C18H26N4O12Zn (P-1) | r²SCAN+rVV10 | unit cell volume (Z = 1): 511.2 Å³
In5AlN4As2 (P3m1) | PBEsol | unit cell volume (12 atoms): 217.3 Å³
MoSeTe (P-6m2) | PBE+D3(BJ) | unit cell volume: 130.9 Å³ | number of formula units Z: 2
IrNi3Cu6Al2 (P3m1) | PBEsol | unit cell volume (Z = 1): 140.3 Å³
ScGa4AlN6 (P3m1) | PET-OMAD-S (machine-learned potential) | unit cell volume: 140.2 Å³ | number of formula units Z: 1 | volume per atom: 11.69 Å³
LaOs₂C₂ (Fddd) | r²SCAN | unit cell volume: 576.4 Å³ | number of atoms in the cell: 40
Ti₅WC₃ (Cm) | PBEsol | unit cell volume: 227.6 Å³ | number of formula units Z: 2
TiRuSi (Pnma) | PET-OMat-S (machine-learned potential) | unit cell volume (12 atoms): 174.8 Å³ | volume per atom: 14.56 Å³
TiRhAl₆ (P4/mmm) | HISS | unit cell volume (8 atoms): 118.2 Å³
BaO (F-43m) | rigid-ion Morse (force field) | unit cell volume: 228.8 Å³ | number of atoms in the cell: 8 | volume per atom: 28.60 Å³
Co3PtAl4 (Im-3m) | PBEsol | unit cell volume: 194.4 Å³ | number of formula units Z: 2
ordered BaAu₂Ga₁.₅Al₀.₅ (P-4m2) | r²SCAN | unit cell volume (10 atoms): 228.0 Å³ | volume per atom: 22.80 Å³
TaNO (C2/m) | SevenNet-l3i5 (machine-learned potential) | unit cell volume (Z = 8): 330.4 Å³ | volume per atom: 13.77 Å³
ordered MgCdSn₀.₅Si₀.₅O₄ (Imm2) | r²SCAN | unit cell volume: 326.9 Å³ | number of atoms in the cell: 28
CePdGe (Pnma) | r²SCAN | unit cell volume: 757.4 Å³ | number of formula units Z: 12 | volume per atom: 21.04 Å³
ZrNiGe₂Si₂ (F222) | LDA | unit cell volume (24 atoms): 362.7 Å³ | volume per atom: 15.11 Å³